First-principles data

Task: estimate the GGA-PBEsol result for B₂PN [P4̄m2] (remark: doubtful).
Answer: lattice thermal conductivity κ_L along c at room temperature 114.2 W/mK

Q: What does GGA-PBEsol give for GaAl₂N₃ [I4/mmm] (uniaxial strain ε = +2% along [100]) (remark: doubtful)?
A: The lattice thermal conductivity κ_L along c at room temperature is 16.58 W/mK.